First-principles data

Formula	Symmetry	Case	Method	Remark	Result
RuAsTe	P21/c, #14	-	r2SCAN	-	Bader volume averaged over Ru sites 16.8 Å^3; Bader volume averaged over As sites 19.4 Å^3; Bader volume averaged over Te sites 23.6 Å^3
CsRbGeO3	C2/m, #12	-	r2SCAN	-	DOS effective mass md* of the conduction band 0.42 m_e; effective conduction band density of states (300 K) 6.9e+18 cm⁻³; energy separation to the next conduction band 1.99 eV; hole effective mass 14 m_e; mdh* 17 m_e; hole effective density of states (Nv) at 300 K 1.7e+21 cm⁻³
C14H8N2O6U	P-1, #2	-	r2SCAN+rVV10	-	E_hull 260 meV/atom; cohesive energy of the solid 5.68 eV atom⁻¹; density ρ 2.68 g cm⁻³; E_form (SOC) -0.544 eV atom⁻¹
Sb8Se3S9	P-1	F on Se's site, site 2i at 0.27 0.3 0.29	DD-RSH-CAM	-	(1+/1-) level relative to the valence band maximum 1.24 eV; (1+/1-) level's depth below the conduction band minimum 0.42 eV
CoCu2Sn2	P-6m2	-	PBEsol	-	lowest zone-center optical phonon frequency (negative if imaginary) 105.8 1/cm
NaBaTeF	P4/nmm, #129	-	QSGW	-	calculated direct band gap 4.731 eV
CuAl(10-1) on AlF3(0001)	-	-	r2SCAN+rVV10	-	shortest nearest-neighbor distance across the interface 1.79 Å; interface dipole potential step ΔV -2.54 eV
hcp Cd	P63/mmc, #194	-	r2SCAN	-	EFG tensor eigenvalue Vzz for Cd 11.5 ×10²¹ V/m²; EFG asymmetry parameter η at the Cd site 0.00
RbNaNb2Se4	P-3m1, #164	-	r2SCAN+rVV10	-	total magnetic moment per atom 0.00 μB/atom
InSbS3	Pnma, #62	fluorine at the sulfur position, site 4c at 0.31 0.25 0.21	r2SCAN+rVV10 with HSE06 band edges	further charges may be stable	PL FWHM (300 K, hole capture, initial charge -1) 0.44 eV
La4AlGe3	Pmm2	-	r2SCAN	-	plasma frequency 2.50 eV; root-mean-square Fermi velocity 3.49 ×10⁵ m/s; ρλ 29.3 ×10⁻¹⁶ Ω m²; lowest Drude plasma frequency 1.59 eV; largest principal plasma frequency 3.66 eV; ρλ along the most favorable axis 14.5 ×10⁻¹⁶ Ω m²
C14H16CuF6N8O6S2	P-1, #2	-	r2SCAN+rVV10	-	E_hull 304 meV/atom; cohesive energy of the solid 4.58 eV atom⁻¹; density ρ 1.93 g cm⁻³